DFT results

orthorhombic Ga2TiS5 (Cmcm)
functional: r2SCAN+rVV10
net magnetic moment μ: 0.00 Bohr magnetons per atom

hexagonal YPtAs (P63/mmc)
functional: r2SCAN+SOC
remark: The undoped crystal's own electrons and holes change the coefficient by 10 μV/K or more up to 10²¹ per cm³ at 300 K, up to 10²¹ at 600 K and up to 10²¹ at 900 K, and the second set's often at heavier doping and lower temperature too. Those values, of which some even have their sign reversed, hang on the overlap, and on giving electrons and holes the same relaxation time. r2SCAN can close a real gap
intrinsic carrier density at 300 K: 1.6e+21 cm^-3
intrinsic carrier density at 600 K: 1.6e+21 cm^-3
intrinsic carrier density at 900 K: 1.7e+21 cm^-3

orthorhombic Pd3S (Cmcm), -1.5% strain applied along the [100] axis
functional: DFT-HSE06
density of electronic states g(E) within roughly 0.2 eV on either side of the Fermi level: 0.183 states/eV per atom
strain energy Es: 1.447 meV atom⁻¹
σ_uniaxial (tensile > 0): -2.002 GPa

monoclinic TlAg2RhF8 (P2/m)
functional: DFT-r2SCAN
energy offset between the first and second valence bands: 0.14 eV

Cd2SnO4 (Pbam), -1.2% biaxial strain in the (100) plane
functional: MACE-MPA-0 (machine-learned potential)
lowest zone-centre optic mode frequency (negative when imaginary): 70.83 cm⁻¹

rhombohedral RbMgP3O6 (R3)
functional: HSE06+BSE
lowest direct exciton binding energy: 0.970 eV
lowest optically allowed excitonic transition energy: 4.498 eV
refractive index n at 589 nm with electron-hole interaction: 1.864

monoclinic Sr3WO6 (P21/c)
functional: DFT-HSE06
computed band gap: 4.55 eV

LiNbO3-type ZnGeO3 (R3c), Al incorporated on the Zn sublattice (Al_Zn)
functional: r2SCAN with HSE06 band edges
remark: further charges may be stable
(+/0) thermodynamic transition level above the valence band edge: 3.67 eV
(+/0) thermodynamic transition level below the conduction band edge: 0.01 eV